DFT results

crystal & space group & theory & result \\
\hline
L12-ordered PtFe3 & - & PBEsol & conventional cell volume (Z = 1) 49.55 Å³ \\
rhombohedral BiInCdTe & R3m & HSE06 & volume of the unit cell (hexagonal axes, Z = 3) 443.9 Å³ \\
rhombohedral SiGe9 & R3m & GFN1-xTB (tight binding) & unit cell volume (hexagonal axes, 30 atoms) 723.4 Å³; volume per atom 24.11 Å³ \\
monoclinic HgAgAsTe3 & Cc & r2SCAN+D3(BJ) & unit cell volume (24 atoms) 705.7 Å³ \\
RbScS2 & P63/mmc & r2SCAN & volume of the unit cell (Z = 2) 194.9 Å³ \\
rhombohedral Pd6Ca2SiB & R-3m & r2SCAN & conventional cell volume (hexagonal axes, 30 atoms) 516.6 Å³; volume per atom 17.22 Å³ \\
tetragonal ZnHg2Pb2Se5 & I-4m2 & r2SCAN & unit cell volume (Z = 2) 636.3 Å³ \\
Ca2TiSiO6 & P4/mmm & rigid-ion Morse (force field) & cell volume 105.4 Å³; number of atoms in the cell 10; volume per atom 10.54 Å³ \\